Task: estimate the optB88-vdW result for La2Co8AlGa (space group Immm) (remark: doubtful: it includes the strain energy of another functional's geometry).
Answer: ΔEf -0.2 eV atom⁻¹

Q: What does r2SCAN give for MgZrCu2 (space group P63/mmc)?
A: The ΔEf is -0.1 eV atom⁻¹.

Task: estimate the r2SCAN result for Heusler Fe₂MnGe.
Answer: ΔEf 0.0 eV atom⁻¹

Q: What does r2SCAN+rVV10 give for Rb2SmHoSe4 (space group P2/m)?
A: The ΔEf is -2.0 eV atom⁻¹.

Q: What does PBEsol give for KInBa₂Br₆ (space group R3)?
A: The ΔEf is -1.9 eV atom⁻¹.

Task: estimate the r2SCAN+rVV10 result for HgBeO2 (space group I-4m2).
Answer: ΔEf -1.5 eV atom⁻¹

Q: What does r2SCAN give for Sc3Pd2Pt (space group P-3m1)?
A: The ΔEf is -1.1 eV atom⁻¹.

Task: estimate the BEEF-vdW result for Fe₉Al₃O₂ (space group P-3m1) (remark: doubtful: it includes the strain energy of another functional's geometry).
Answer: ΔEf -0.2 eV atom⁻¹

Task: estimate the r2SCAN result for Al₇Ru₈IrO₃₂ (space group P-1).
Answer: ΔEf -1.9 eV atom⁻¹

Task: estimate the OFR2 result for YGaGe (space group P6₃/mmc) (remark: doubtful: it includes the strain energy of another functional's geometry).
Answer: ΔEf -0.7 eV atom⁻¹

Task: estimate the SCAN result for Li2Mg2SbAs (space group P4mm).
Answer: ΔEf -0.6 eV atom⁻¹

Q: What does r2SCAN give for V6MnAl (space group Pm-3)?
A: The ΔEf is -0.1 eV atom⁻¹.

Q: What does r2SCAN+rVV10 give for La₅Y₃P₈ (space group R-3m)?
A: The ΔEf is -1.8 eV atom⁻¹.

Q: What does HSEsol give for AgCuAl₂Te₄ (space group I-4)?
A: The ΔEf is -0.5 eV atom⁻¹.

Q: What does HSE06 give for PtCu3Al4 (space group Im-3m)?
A: The ΔEf is -0.5 eV atom⁻¹.

Q: What does r2SCAN+rVV10 give for Ca₃GeBr₈ (space group R-3m)?
A: The ΔEf is -1.9 eV atom⁻¹.

Q: What does HSE06 give for Ga3AlP2Sb2 (space group P3m1) (remark: doubtful: it includes the strain energy of another functional's geometry)?
A: The ΔEf is -0.3 eV atom⁻¹.

Task: estimate the r2SCAN+D4 result for Ca₄SbTe₂Cl (space group I4/mmm).
Answer: ΔEf -1.8 eV atom⁻¹

Task: estimate the r2SCAN+rVV10 result for CaMgSe₂ (space group P4/mmm).
Answer: ΔEf -1.8 eV atom⁻¹

Q: What does rev-vdW-DF2 give for PbZnTe2 (space group Amm2)?
A: The ΔEf is -0.2 eV atom⁻¹.

Task: estimate the HSE06 result for MgRhGa (space group P-62m) (remark: doubtful: it includes the strain energy of another functional's geometry).
Answer: ΔEf -0.6 eV atom⁻¹

Q: What does r2SCAN give for Hf₂Zr₂C₃O (space group R-3m)?
A: The ΔEf is -1.5 eV atom⁻¹.

Task: estimate the r2SCAN result for V₁₂PtGe₃ (space group Pmmm).
Answer: ΔEf -0.4 eV atom⁻¹

Task: estimate the optB86b-vdW result for NbWMo2 (space group Fm-3m).
Answer: ΔEf -0.1 eV atom⁻¹